Simulation summary

At the PET-OMat-S (machine-learned potential) level, 3C-AlN shows a unit cell volume (8 atoms) of 85.31 Å³ and a volume per atom of 10.66 Å³.